Calculated properties

When hexagonal InPtZr in P-62m is calculated with DFT-PBEsol, the volume of the conventional unit cell (Z = 3) is 172.1 Å³.
We ran PET-OMat-S (machine-learned potential) on tetragonal RhIrV3 in I4mm and found that its unit cell volume (10 atoms) is 138.3 Å³.
When half-Heusler SnPtTi is calculated with PET-OMATPES (a learned potential that was trained on r2SCAN), at its own relaxed structure and not DFT's, the unit cell volume is 237.5 Å³ and the number of formula units Z is 4.
We ran SevenNet-l3i5 (machine-learned potential) on tetragonal Bi2W in I4/mcm (remark: doubtful: it relaxed to a cell whose proportions differ from the given one's by over 8%) and found that its unit cell volume (Z = 4) is 299.1 Å³.
We ran DFT (r2SCAN) on BaGdZn3GaO7 in P63mc and found that its unit cell volume (26 atoms) is 364.5 Å³.
When tetragonal MgBa4Li4B30 in P4/m is calculated with DFT (r2SCAN), the conventional cell volume is 395.9 Å³ and the number of atoms in the cell is 39.
When rhombohedral AlInO3 in R32 is calculated with DFT-PBE, the volume of the conventional unit cell (hexagonal axes, 30 atoms) is 327.3 Å³.
When monoclinic Co5Li4Ge3O16 in P2 is calculated with r2SCAN+U, the unit cell volume is 258.7 Å³ and the number of atoms in the cell is 28.